Within r²SCAN+U, monoclinic RhNi₂Ag₂O₆ (C2/m, No. 12) is found to have a field gradient Vzz (Rh) of 4.14 ×10²¹ V/m² and a field gradient's asymmetry (Rh) of 0.75.
Within r²SCAN+rVV10, triclinic C₁₄H₁₃BrO₄ (P1̄, No. 2) is found to have a field gradient Vzz (Br) of 72.9 ×10²¹ V/m², a field gradient's asymmetry (Br) of 0.06, a quadrupole coupling size (Br) of 544 MHz and a highest NQR line (Br) of 272 MHz.
hexagonal PdSc₆Te₂ (P6̄2m, No. 189) was studied in r²SCAN, where its field gradient Vzz (Pd) equals 14.9 ×10²¹ V/m², its field gradient's asymmetry (Pd) equals 0.00, its quadrupole coupling size (Pd) equals 238 MHz, its highest NQR line (Pd) equals 71.3 MHz, its field gradient Vzz (Te) equals -8.95 ×10²¹ V/m² and its field gradient's asymmetry (Te) equals 0.00.
Within r²SCAN+U, triclinic Mn₃Cr₂NbP₆O₂₄ (P1, No. 1) is found to have a field gradient Vzz (Nb) of 1.08 ×10²¹ V/m², a field gradient's asymmetry (Nb) of 0.68, a quadrupole coupling size (Nb) of 8.39 MHz and a highest NQR line (Nb) of 1.34 MHz.
trigonal NpAgCs₂I₆ (P3̄m1, No. 164) was studied in r²SCAN+U, where its field gradient Vzz (Cs) equals 0.99 ×10²¹ V/m², its field gradient's asymmetry (Cs) equals 0.00, its quadrupole coupling size (Cs) equals 0.082 MHz, its highest NQR line (Cs) equals 0.018 MHz, its field gradient Vzz (Ag) equals 1.41 ×10²¹ V/m² and its field gradient's asymmetry (Ag) equals 0.00.
Within r²SCAN, monoclinic Al₂Ga₈Ag₃ (C2/m, No. 12) is found to have a field gradient Vzz (Al) of -1.81 ×10²¹ V/m², a field gradient's asymmetry (Al) of 0.01, a quadrupole coupling size (Al) of 6.42 MHz and a highest NQR line (Al) of 1.93 MHz.
Within r²SCAN, La2Ir4ZnSn3 (P-4m2) is found to have a field gradient Vzz (La) of -3.58 ×10²¹ V/m², a field gradient's asymmetry (La) of 0.98, a quadrupole coupling size (La) of 17.8 MHz, a highest NQR line (La) of 3.43 MHz, a field gradient Vzz (Zn) of 0.98 ×10²¹ V/m² and a field gradient's asymmetry (Zn) of 0.00.
Within r²SCAN, tetragonal NiPaBN (P4/nmm, No. 129) is found to have a field gradient Vzz (Ni) of -3.52 ×10²¹ V/m², a field gradient's asymmetry (Ni) of 0.00, a quadrupole coupling size (Ni) of 13.8 MHz, a highest NQR line (Ni) of 6.89 MHz, a field gradient Vzz (B) of -0.27 ×10²¹ V/m² and a field gradient's asymmetry (B) of 0.00.